Compound, Symmetry, Theory, Interband ε2 (0.5 eV), Interband ε2 (0.75 eV), Interband ε2 (1 eV), Interband ε2 (1.25 eV), Interband ε2 (1.5 eV), Interband ε2 (2 eV)
cubic Na3PTe4, "I-43m, #217", r2SCAN+rVV10, 0.12, 0.16, 0.23, 0.33, 0.51, 2.4
tetragonal Ba-Ir-Ag-Ga compound BaIrAgGa2, "P4/mmm, #123", DFT (r2SCAN), 2.1, 1.8, 1.8, 3.0, 6.0, 9.3
hexagonal lanthanum cobalt phosphide (LaCoP), "P63/mmc, #194", DFT (r2SCAN), 74, 33, 31, 21, 18, 9.6
tetragonal La-Pd-Ag-Al compound La2Pd4AgAl3, "P-4m2, #115", DFT (r2SCAN), 101, 50, 34, 20, 16, 11